DFT results

* MgBeSiO4 (space group Pc): r2SCAN shear modulus 65 GPa, Young's modulus 164 GPa
* CoW2Cl10(001) surface (space group Cc), terminated by 5 Cl over CoW2: r2SCAN+U+rVV10 mean surface energy 0.11 J/m², cleavage energy 13.4 meV/Å², mean tensile surface stress averaged over directions 0.0 N/m
* Ti2IrPd (space group P4/mmm): r2SCAN net moment 0.00 μB per atom
* chromium diantimonide (space group C2/c): r2SCAN cohesive energy 2.79 eV/atom, density 6.42 g/cm³ [lab value: CrSb2 (loellingite, Pnnm): density 7.24 g/cm³]
* K3Ho(PO4)2 (space group P21/m), at 600 K: r2SCAN lattice thermal conductivity (a) 0.73 W/(m K), lattice thermal conductivity (b) 1.1 W/(m K), lattice thermal conductivity (c) 0.98 W/(m K)
* SrCaAgBi (space group F-43m), at 300 K: r2SCAN+rVV10 cubic forces at classical thermal displacements percent of harmonic 24, four phonon percent of heat carrying phonons scattering 18, tunnelling percent of conductivity 9
* CsBeF3(001) surface (space group P212121), 12.9 Å film: HSE06 surface ionization energy 8.69 eV
* DyCuCd (space group P-62m): r2SCAN electron phonon coupling lambda 0.33, three lowest branches share of lambda 22 %, superconducting temperature without 4f moments 0.00 K, superconducting temperature anisotropic without 4f moments 0.00 K, Sommerfeld coefficient with phonon enhancement 4.7 mJ/(K² mol of formula units), states of both spins at Fermi level 0.50 per eV per atom
* ordered GaSb0.125P0.875 (space group F-43m): r2SCAN volume 21.2 Å³ per atom
* LaSc0.5Al0.5O3/NaSb0.5Ta0.5O3, coherently strained to (001)-oriented LaSc0.5Al0.5O3: a dielectric-dependent hybrid+SOC hole barrier from the first layer into the second 0.481 eV, calculated first layer's gap 6.399 eV, calculated second layer's gap 5.165 eV
* Zr2Rh–β-Ga2O3(001) interface: r2SCAN interface energy -2.47 J/m²
* Ca2MnAs2 (space group Cmc21), at 600 K: r2SCAN frequency below which heat is carried in 100 nm grains (50%) 60 cm-1, frequency below which heat is carried in 100 nm grains (90%) 142 cm-1
* Rb3Ca2US6 (space group C2/m): r2SCAN+rVV10 other spins edge below the valence band top 0.69 eV, other spins edge above the conduction band bottom 0.40 eV
* TiPdSb (space group F-43m): r2SCAN unscreened plasma energy of free electrons 1.34 eV, lowest plasmon 14.52 eV, sunlight absorbed by an opaque piece 57 %, daylight through a 10 nm film 24 %, mean interband ε2 from 800 to 2500 nm 9.8
* ZrVAl (space group P4mm): r2SCAN permittivity at 633 nm (ε1) 0.99, permittivity at 633 nm (ε2) 26
* SrMg2(PO4)2 (space group P-3): r2SCAN Frohlich coupling (hole) 14, Frohlich coupling (electron) 3.6